crystal	symmetry	theory	result
Sc2CoPt	P4/mmm	r²SCAN + spin-orbit coupling	magnetic anisotropy constant K 0.28 MJ/m³; magneto-crystalline anisotropy energy E_MCA 0.12 meV per magnetic atom; total spin magnetisation (μ₀M_spin) 0.11 T
LaFe5As3	Cmcm	r²SCAN + spin-orbit coupling	magnetic anisotropy constant K 0.34 MJ/m³; magneto-crystalline anisotropy energy E_MCA 0.061 meV per magnetic atom; magnetocrystalline anisotropy field μ₀H_A 0.79 T; magnetic hardness parameter κ 0.61; upper bound on (BH)_max 231 kJ/m³; total spin magnetisation (μ₀M_spin) 1.08 T
Cs3PtO4	I4/mmm	r²SCAN + spin-orbit coupling	magnetic anisotropy constant K 14.6 MJ/m³; magneto-crystalline anisotropy energy E_MCA 17 meV per magnetic atom
YScMn2Si2	P4mm	r²SCAN + spin-orbit coupling	magnetic anisotropy constant K 0.28 MJ/m³; magneto-crystalline anisotropy energy E_MCA 0.096 meV per magnetic atom